DFT-r2SCAN run on AuTi₅Zn₆ (Immm, no. 71) finished: unit cell volume = 369.1 Å³, number of formula units Z = 2, volume per atom = 15.38 Å³
MACE-MPA-0 (machine-learned potential) run on Al₂As₃Ga₂P (R3m, no. 160) finished: cell volume V (hexagonal axes) = 548.0 Å³, number of atoms in the cell = 24, volume per atom = 22.83 Å³
DFT-r2SCAN run on strontium plumbate (C2/m, no. 12) finished: volume of the unit cell = 329.3 Å³, number of formula units Z = 4
DFT-r2SCAN run on Ir₂Si₂Sr (I4/mmm, no. 139) finished: unit cell volume (10 atoms) = 178.6 Å³
DFT-PBEsol run on ordered Al₀.₇₅Ga₀.₂₅Te (I4̄2m, no. 121) finished: cell volume V (16 atoms) = 415.2 Å³, volume per atom = 25.95 Å³
SevenNet-l3i5 (machine-learned potential) run on CuS (Fm-3m) finished: volume of the unit cell (Z = 4) = 117.6 Å³
DFT-r2SCAN run on Tl2ZrF6 (P-3m1) finished: volume of the unit cell (Z = 1) = 155.9 Å³, volume per atom = 17.32 Å³
DFT-PBEsol run on SbP3 (R3) finished: unit cell volume (hexagonal axes) = 259.2 Å³, number of formula units Z = 3
SevenNet-l3i5+D3(BJ) (machine-learned potential) run on GaB4As3PSb (P1) finished: unit cell volume (Z = 1) = 151.2 Å³
MACE-MPA-0 (machine-learned potential) run on BaCo₂Ga₄Mg₂Sr (P4/mmm, no. 123) finished: unit-cell volume (10 atoms) = 218.7 Å³
DFT-PBEsol run on Zr3Ru3Si2Ge (P-62c) finished: unit cell volume (18 atoms) = 283.6 Å³
DFT-PBEsol run on Ti2ZrMo2 (R-3m) finished: unit cell volume (hexagonal axes) = 252.8 Å³, number of formula units Z = 3
DFT (LDA) run on AlMgPdPt (F4̄3m, no. 216) finished: cell volume = 228.8 Å³, number of formula units Z = 4
r2SCAN+rVV10 run on As₃Mn₇ (C2, no. 5) finished: unit cell volume = 656.8 Å³, number of atoms in the cell = 40
WC run on Heusler AlPd₂Zr finished: volume of the unit cell (Z = 4) = 261.5 Å³
PET-OMAD-S (machine-learned potential) run on palladium(II) selenide (Fm3̄m, no. 225) finished: cell volume (Z = 4) = 139.9 Å³, volume per atom = 17.49 Å³
r2SCAN+rVV10 run on NdTe₃Ti (P2₁/m, no. 11) finished: cell volume = 581.4 Å³, number of formula units Z = 4
PET-OMat-S (machine-learned potential) run on PbSn4CdSe6 (P2/m) finished: cell volume V (Z = 1) = 330.7 Å³
DFT-r2SCAN run on CHfNZr (R3m, no. 160) finished: conventional cell volume (hexagonal axes) = 147.4 Å³, number of atoms in the cell = 12
r2SCAN-L run on Sc2SeTe (P63/mmc) finished: volume of the unit cell = 184.5 Å³, number of atoms in the cell = 8
DFT-r2SCAN run on Li2GdIO6 (R-3) finished: cell volume V (hexagonal axes, Z = 3) = 354.6 Å³
DFT-r2SCAN run on gallium tantalate (Pnc2, no. 30) finished: unit cell volume = 127.6 Å³, number of formula units Z = 2
DFT-r2SCAN run on Ag₃Au₂Ca₂ (C2/m, no. 12) finished: unit-cell volume = 305.1 Å³, number of formula units Z = 2, volume per atom = 21.79 Å³
DFT-r2SCAN run on HfZrO4 (P2/c) finished: unit cell volume = 169.2 Å³, number of atoms in the cell = 12